Computed values

BLYP gives a (100) thin film of Nb8V2Mo (about 8 Å thick (on the ordered crystal's own axes), with W for the outermost V) a work function of 3.82 eV. r2SCAN predicts that the (41-50) facet of W6Mo (R-3) has a work function of 4.34 eV. HSE06 gives the (10-10) facet of AgTlO2 (R-3m) (9.9 Å film) a work function of 6.07 eV. r2SCAN predicts that the (10-12) facet of Lu2Fe3Ru (P63/mmc) has a work function of 3.19 eV. r2SCAN gives the (10-11) surface of Zr2InN (R-3m) (ending in half a plane of N over Zr) a work function of 4.07 eV. HSE06 gives the (101) facet of Au2In (I4/mcm) (11.4 Å film) a work function of 4.56 eV. r2SCAN gives the (110) surface of FeCo4 (I4/m) (8.8 Å film) a work function of 4.16 eV. LDA gives the (100) facet of In3BiTe4 (I4/mmm) (15.6 Å film) a work function of 4.60 eV. r²SCAN+rVV10 predicts that the (0001) surface of Sr4Rh2CuZn (P-6m2) (ending in Sr over RhZn) has a work function of 2.74 eV. r2SCAN gives the (001) facet of YAl (Cmcm) (outermost layer YAl, subsurface YAl) a work function of 3.48 eV. HSE06 predicts that the (110) facet of Mg5HfAg4 (P4/mmm) (4.5 Å film) has a work function of 3.63 eV. r2SCAN predicts that a (010) thin film of ScZrZn3 (about 13 Å thick (on the ordered crystal's own axes)) has a work function of 3.00 eV. r2SCAN gives the (110) facet of YNiB4 (I4/mmm) (outermost layer half a layer of B, subsurface B and Y) a work function of 3.72 eV. r2SCAN predicts that the (001) surface of Li2Cu3 (P-1) has a work function of 3.28 eV. r2SCAN gives the (10-10) facet of PdVS2 (P-6m2) (outermost layer PdS2, subsurface V) a work function of 5.84 eV. r2SCAN gives the (114) facet of Ta2W3Si10 (C2/m) a work function of 4.12 eV. optPBE-vdW predicts that the (100) facet of ZrRuAl (Cmcm) (8.2 Å film) has a work function of 4.47 eV. r2SCAN predicts that the (110) facet of L12 NbRh3 (outermost layer 2 Rh, subsurface NbRh) has a work function of 4.24 eV. r2SCAN gives the (10-10) surface of TaGe2 (P6222) (ending in half a plane of Ta over 2 Ge) a work function of 4.27 eV. r2SCAN predicts that the (100) facet of Mg5Zn2 (C2/c) (outermost layer Mg, subsurface MgZn) has a work function of 3.32 eV. r2SCAN predicts that the (103) facet of α-ThSi2-type LaGe2 (I41/amd) has a work function of 4.02 eV. r2SCAN predicts that the (001) facet of NdRh2Ge2 (I4/mmm) (outermost layer Nd, subsurface Ge) has a work function of 2.57 eV. r2SCAN gives the (110) surface of LaNi2Al3 (Cmcm) (ending in half a plane of Al over Al) a work function of 3.55 eV. HSE06 gives a 2D slab of SnZnS2 (two layers, parallel, S over S) (remark: doubtful) a work function of 3.15 eV.